Y2Rh3Ge5 [Ibam] / r2SCAN meta-GGA / elastic stiffness constant C11 207 GPa / elastic stiffness constant C12 118 GPa / elastic stiffness constant C13 105 GPa / elastic stiffness constant C22 216 GPa / elastic stiffness constant C23 107 GPa / elastic stiffness constant C33 158 GPa
Ag2HgSiSeS3 [Cm] / r2SCAN meta-GGA / elastic stiffness constant C46 0.3 GPa
BaSr2 [Immm] / r2SCAN meta-GGA / elastic stiffness constant C44 11.5 GPa / elastic stiffness constant C55 1.3 GPa / elastic stiffness constant C66 10.4 GPa
Sr(OH)Cl [P63mc] / r2SCAN meta-GGA / elastic stiffness constant C11 71.6 GPa / elastic stiffness constant C12 32.9 GPa / elastic stiffness constant C13 23.0 GPa / elastic stiffness constant C33 61.3 GPa / elastic stiffness constant C44 14.1 GPa